DFT results

r²SCAN predicts that NbIr3 (space group Pm-3m) (+2% [110] uniaxial strain) has a lowest ω_opt(Γ) (< 0 if imaginary) of 121.8 cm-1. r2SCAN+rVV10 gives Rb3Nb2AsSe11 (space group Cc) a minimum niobium–selenium bond distance d_min of 2.35 Å, a NN Se–Se separation of 2.35 Å, a minimum arsenic–selenium bond distance d_min of 2.39 Å and a minimum rubidium–selenium bond distance d_min of 3.34 Å. PET-OMat-S (machine-learned potential) predicts that NaGaS2 (space group I4/mcm) has a polycrystalline shear modulus in the Voigt-Reuss-Hill approximation of 12.21 GPa, an aggregate Young's modulus Y (VRH) of 32.24 GPa, a C11 of 55.27 GPa, a C12 of 20.50 GPa, a C13 of 5.18 GPa and a C33 of 99.05 GPa. HSE predicts that BaAgBiS3 (space group P21/m) has a computed Eg of 1.94 eV. DD-RSH-CAM with spin-orbit coupling gives InAl2F9 (space group P-3c1) a computed DD-RSH-CAM Eg(min. direct) − Eg(fundamental) of 0.00 eV. r2SCAN+U predicts that AgMgCo2F8 (space group Amm2) has an energy separation to the next valence band of the same spin of 0.06 eV. r2SCAN+rVV10 gives C10H6Cl6CoN2 (space group P-4b2) a V/N of 13.3 Å³ per atom. HSE predicts that LaInS3 (space group Pnma) has a computed minimum direct band gap of 2.01 eV and a computed band-gap energy (incl. SOC) of 1.79 eV. HSE gives Ca3In2Sb4 (space group Pnnm) a computed minimum direct band gap of 0.45 eV, a computed band-gap energy (incl. SOC) of 0.24 eV and a computed Eg^dir (with SOC) of 0.24 eV. r²SCAN predicts that the (011) surface of K2U3O8(IO3)4 (space group P-1) has a surface ionization potential of 5.60 eV. r²SCAN predicts that MgZrPd2Al2 (space group P-3m1) has an incompressibility of 119 GPa. TM gives Pt3Ir2Co5 (space group P3m1) a net magnetization of 1.05 μB per atom. r2SCAN+rVV10 predicts that BaSr2F (space group Fd-3m) has an incompressibility of 20 GPa. r2SCAN+SOC gives Rb6CdBr8 (space group Fm-3m) a VB spin splitting of 0.00 meV, a linear-in-k valence-band spin-splitting parameter of 0.00 eV Å, a spin splitting ΔCB of 0.00 meV and a conduction-band spin-splitting coefficient α of 0.00 eV Å. When Co2SiO4 (Imma) is measured, the density is 5.044 g/cm³ (β, wadsleyite type, X-ray density). HSE gives β-Co2SiO4 a computed minimum direct band gap of 3.91 eV, a ρ of 5.05 g/cc and an E_hull (compound itself excluded from the hull) of 34 meV per atom. r2SCAN and HSE06 gives EuMoO4F (space group P21/c) a static εr of 10.5.